First-principles data

Calculations on Ag6O4Sr (Pnna) with r2SCAN yield an average Ag vibrational frequency ωav of 100 cm⁻¹, an average Sr vibrational frequency ωav of 133 cm⁻¹ and an average O vibrational frequency ωav of 370 cm⁻¹.

Calculations on PSe (C2/m) with r2SCAN+rVV10 yield an average P vibrational frequency ωav of 289 cm⁻¹ and an average Se vibrational frequency ωav of 131 cm⁻¹.

With r2SCAN+U, we obtain for AlCrO6V2 (R3) an average Al vibrational frequency ωav of 397 cm⁻¹, an average Cr vibrational frequency ωav of 310 cm⁻¹, an average V vibrational frequency ωav of 298 cm⁻¹ and an average O vibrational frequency ωav of 474 cm⁻¹.

Calculations on Ba2SrTe3 (P-3m1) with r2SCAN+rVV10 yield an average Ba vibrational frequency ωav of 83 cm⁻¹, an average Sr vibrational frequency ωav of 101 cm⁻¹ and an average Te vibrational frequency ωav of 85 cm⁻¹.

Calculations on Ba2Si (dibarium silicide) (Fm-3m) with r2SCAN yield an average phonon frequency ⟨ω⟩ of 99 cm⁻¹, a ΘD from the first moment of the phonon DOS of 189 K, a maximum phonon gap of 42 cm⁻¹, a zero-point energy (ZPE) of 18.4 meV atom⁻¹ and a mass-specific isochoric heat capacity at 298 K of 0.241 kJ/(kg K).

With r2SCAN, we obtain for ordered Hg0.5Zn0.5S (P-4m2) an average Hg vibrational frequency ωav of 59 cm⁻¹, an average Zn vibrational frequency ωav of 142 cm⁻¹ and an average S vibrational frequency ωav of 255 cm⁻¹.

Calculations on Ag2I6O18Ti (R-3) with r2SCAN yield an average Ag vibrational frequency ωav of 55 cm⁻¹, an average Ti vibrational frequency ωav of 294 cm⁻¹, an average I vibrational frequency ωav of 189 cm⁻¹ and an average O vibrational frequency ωav of 406 cm⁻¹.

Calculations on LaAgOS (lanthanum silver oxysulfide) (P4bm) with r2SCAN yield an average Ag vibrational frequency ωav of 77 cm⁻¹, an average La vibrational frequency ωav of 134 cm⁻¹, an average O vibrational frequency ωav of 375 cm⁻¹ and an average S vibrational frequency ωav of 196 cm⁻¹.

Calculations on Ba5PtSe4 (I4/mmm) with r2SCAN+rVV10 yield an average Ba vibrational frequency ωav of 85 cm⁻¹, an average Pt vibrational frequency ωav of 53 cm⁻¹ and an average Se vibrational frequency ωav of 111 cm⁻¹.

With r2SCAN, we obtain for CsH4O5Sb (P-1) an average Cs vibrational frequency ωav of 63 cm⁻¹, an average Sb vibrational frequency ωav of 225 cm⁻¹, an average O vibrational frequency ωav of 420 cm⁻¹ and an average H vibrational frequency ωav of 1662 cm⁻¹.

With r2SCAN, we obtain for HoIn3 (Pm-3m) an average Ho vibrational frequency ωav of 95 cm⁻¹ and an average In vibrational frequency ωav of 95 cm⁻¹.

With r2SCAN+rVV10, we obtain for wurtzite indium monoantimonide (P6_3mc) an average phonon frequency ⟨ω⟩ of 118 cm⁻¹, a ΘD from the first moment of the phonon DOS of 226 K, a maximum phonon gap of 0 cm⁻¹, a zero-point energy (ZPE) of 21.9 meV atom⁻¹ and a mass-specific isochoric heat capacity at 298 K of 0.204 kJ/(kg K). As measured, InSb (F-43m) has a Debye temperature of 202 K.